crystal, symmetry, system, method, remark, result
glassy La16.8Si13.1Sc7.5O62.6, -, -, r2SCAN meta-GGA, a learned potential made the glass, calculated E_gap (incl. tail states) 4.497 eV
trigonal FeIrBr6, "P-31c, no. 163", -, HSE06 hybrid DFT, -, max abs(m) in Fe atomic spheres 4.05 Bohr magnetons
TiFe14Ga, Cmmm, -, r²SCAN+SOC, -, spin-only saturation magnetization μ₀M_s 2.06 T
monoclinic MnNi4Rh, "C2/m, no. 12", -, r2SCAN meta-GGA, -, Mn magnetic moment 3.64 Bohr magnetons; Rh magnetic moment 0.67 Bohr magnetons
"amorphous HfO2 with a crystalline HfN overlayer, with 2 O/nm² at the interface", -, -, r²SCAN with HSE06 band edges, a learned potential made the glass; doubtful, barrier height Φ_Bp 4.312 eV
rhombohedral Tl3Sm3NpS8, "R-3m, no. 166", -, r²SCAN+rVV10, 4f levels left out, formation energy relative to the convex hull 31 meV/atom; volumetric mass density 6.07 g/cm^3; net moment of the non-4f electrons 0.00 μB per formula unit; SOC-corrected formation energy -1.686 eV per atom
tetragonal Ti2Co2Ir2ZnGa, "P-4m2, no. 115", -, r2SCAN meta-GGA, -, shear modulus 76.5 GPa; elastic modulus 204 GPa; Poisson's ratio 0.33; volumetric mass density 11.4 g/cm^3; bulk modulus 204 GPa; elastic anisotropy (universal index) 1.8
triclinic InSe3, "P1, no. 1", "Se-site vacancy, site 1a at 0.98 0.73 0.35", HSE06 hybrid DFT, further charges may be stable, (1+/0) charge transition level above the VBM 0.26 eV; (1+/0) charge transition level below the CBM 1.15 eV
CaSc2Te4, P2/m, at 300 K, r²SCAN+rVV10, -, median phonon mean free path for heat conduction 26 nm; median velocity of the phonons responsible for heat conduction 1.7 km s⁻¹; median τ_ph (heat carriers) 17 ps
cubic Ag3As, "Pm-3m, no. 221", -, r2SCAN meta-GGA, -, lightness in the CIE L*a*b* color space 80; redness (a*) -4; color parameter b* 14; chroma (C*_ab) 15
Eu5(BO3)3F, Pnma, -, r²SCAN shifted to the HSE06 gap, -, "n (E ∥ a, λ = 589 nm) 2.07; refractive index along the b axis at 589 nm 2.03; refractive index n_c at 589 nm 2.01"
orthorhombic LiEu3O4, "Pnma, no. 62", -, r2SCAN meta-GGA, -, 44 component of the elastic stiffness tensor in Voigt notation 54.9 GPa; 55 component of the elastic stiffness tensor in Voigt notation 54.8 GPa; 66 component of the elastic stiffness tensor in Voigt notation 50.8 GPa
monoclinic C14H12CdN6O6, "P2_1/c, no. 14", -, r²SCAN+rVV10 shifted to the HSE06 gap, -, "photon energy at which the direct absorption coefficient reaches 1 μm⁻¹ 3.22 eV; calculated absorption threshold measured from the band-gap energy 0.00 eV; photon energy at which the direct absorption coefficient reaches 10 μm⁻¹ 3.36 eV; linear absorption coefficient (direct transitions, 589 nm) 0.00 per μm; ideal PCE at 0.5 μm absorber thickness (direct transitions only) 2.7 %"
Cr2NiB2, Immm, -, r2SCAN meta-GGA, -, ΔE to next VB (same spin) 0.60 eV
Cs2Pu3O8(SeO3)2, P-1, -, r²SCAN+U, -, EFG V_zz (Cs) -8.99 ×10²¹ V/m²; EFG asymmetry parameter η at the Cs site 0.41; Cs quadrupolar coupling constant C_Q (absolute value) 0.745 MHz; highest ν_NQR(Cs) 0.157 MHz; EFG V_zz (Se) -34.7 ×10²¹ V/m²; EFG asymmetry parameter η at the Se site 0.06
tetragonal IrPdIn2, "P4/mmm, no. 123", -, r2SCAN meta-GGA, -, EFG V_zz (Pd) 3.45 ×10²¹ V/m²; EFG asymmetry parameter η at the Pd site 0.00; Pd quadrupolar coupling constant C_Q (absolute value) 55.0 MHz; highest ν_NQR(Pd) 16.5 MHz; EFG V_zz (In) -3.31 ×10²¹ V/m²; EFG asymmetry parameter η at the In site 0.00